- tetragonal GaIrMn (I4mm, no. 107): GGA-PBEsol (remark: not the ground state) magnetic moment per atom 0.4 μB/atom
- orthorhombic V5Sb (Cmmm, no. 65): r²SCAN magnetic moment per atom 0.1 μB/atom